- potassium lanthanum manganese oxide (K2La2Mn3O10) (space group I4/mmm, No. 139): PBE+U unit cell volume 437.6 Å³, number of formula units Z 2, volume per atom 12.87 Å³